Simulation summary

OFR2 gives YScCd in I4mm a cell volume V (6 atoms) of 150.7 Å³ and a volume per atom of 25.11 Å³.
GGA-PBEsol gives SrReGe in P4/nmm (remark: doubtful) a volume of the unit cell of 144.8 Å³ and a number of formula units Z of 2.
r²SCAN gives TiNb₂CN₂ in I4/mmm a volume of the conventional unit cell (12 atoms) of 127.5 Å³ and a volume per atom of 10.63 Å³.
GGA-PBEsol predicts that SrAu5 in F-43m has a volume of the conventional unit cell of 476.1 Å³, a number of atoms in the cell of 24 and a volume per atom of 19.84 Å³.
r2SCAN+rVV10 predicts that AgMgPS₄ in I-4 has a unit cell volume (Z = 2) of 294.1 Å³ and a volume per atom of 21.01 Å³.
GGA-PBEsol gives In₅GaP₃Sb₃ in P3m1 a conventional cell volume of 347.0 Å³ and a number of atoms in the cell of 12.
r2SCAN+rVV10 gives SbAsTe₃ in R3m a unit cell volume (hexagonal axes, Z = 3) of 457.5 Å³.
r2SCAN0 gives body-centered orthorhombic BeH₂ a unit-cell volume (Z = 12) of 279.4 Å³.
GGA-PBE gives BaMnS₃ in P6₃/mmc a unit cell volume (10 atoms) of 224.5 Å³.
r²SCAN predicts that Ba₃BiRu₂O₉ in P-3m1 has a unit-cell volume of 216.6 Å³ and a number of formula units Z of 1.
r²SCAN predicts that SnC in P-6m2 has a unit cell volume (2 atoms) of 28.97 Å³.
r²SCAN gives Pt₄Ge in I4₁/amd a cell volume of 322.0 Å³ and a number of formula units Z of 4.
r²SCAN predicts that wolframite-type ZnWO₄ has a conventional cell volume of 131.4 Å³ and a number of formula units Z of 2.
HSE predicts that TiCu₂Ni₃ in Imm2 has a unit cell volume (12 atoms) of 142.9 Å³.
r²SCAN gives Li4GeO4 in Pc a unit cell volume of 149.8 Å³ and a number of atoms in the cell of 18.
GGA-PBEsol gives ordered Mg₀.₄Hg₀.₆S₀.₂Te₀.₈ in R3m a volume of the unit cell (hexagonal axes, 30 atoms) of 964.0 Å³ and a volume per atom of 32.13 Å³.
r²SCAN predicts that Cs₂Pd(NO₂)₂Cl₂ in P-1 has a volume of the unit cell of 268.6 Å³, a number of formula units Z of 1 and a volume per atom of 24.42 Å³.
SCAN gives CsScBr₃ in Pm-3m a unit cell volume of 160.0 Å³ and a number of atoms in the cell of 5.
vdW-DF2 predicts that Ga3Al2Sb5 in R3m has a cell volume (hexagonal axes) of 1001 Å³ and a number of formula units Z of 3.
PET-OMAD-S+D3(BJ) (machine-learned potential) gives cubic SrTiO₃ in Pm-3m a unit cell volume of 57.65 Å³ and a number of atoms in the cell of 5.
GGA-PBE predicts that rock-salt PbTe in Fm-3m has a volume of the unit cell of 283.5 Å³, a number of atoms in the cell of 8 and a volume per atom of 35.44 Å³.
r²SCAN gives Au₃In₂Sb in Cmcm a unit cell volume (Z = 4) of 546.2 Å³ and a volume per atom of 22.76 Å³.
r²SCAN gives BaZnGa in P6₃/mmc a unit-cell volume (6 atoms) of 172.1 Å³.
GGA-PBEsol predicts that IrPt₂Cu₃ in Pmmm has a cell volume V (Z = 1) of 79.24 Å³.
r²SCAN gives ScZrGe in Pnma a unit cell volume (Z = 4) of 241.3 Å³.
GGA-PBEsol predicts that MgAlInHfO6 in R3 has a cell volume (hexagonal axes) of 329.5 Å³ and a number of atoms in the cell of 30.
r²SCAN gives La₃Rh₂Al₄ in C2/m a volume of the conventional unit cell (18 atoms) of 411.8 Å³.
r2SCAN+rVV10 gives BiNiSe in F-43m a volume of the unit cell (Z = 4) of 251.6 Å³.
r²SCAN predicts that NaTlInNbTe4 in I222 has a volume of the conventional unit cell (Z = 2) of 556.5 Å³ and a volume per atom of 34.78 Å³.
GGA-PBEsol gives SnGe₃ in Cm a volume of the unit cell of 206.1 Å³ and a number of formula units Z of 2.
rVV10 gives ZrPtSSe₃ in Pm a volume of the unit cell of 138.7 Å³, a number of formula units Z of 1 and a volume per atom of 23.11 Å³.
r²SCAN gives NaBi₇Cu₇TcO₈Se₈ in Pm a unit cell volume of 569.9 Å³ and a number of atoms in the cell of 32.